Computed values

Crystal & Space group & Functional & Lowest optical phonon frequency at Γ (imaginary shown as negative) [1/cm] \\
\hline
La2PSb & P4/mmm & MACE-MPA-0 (machine-learned potential) & 53.61 \\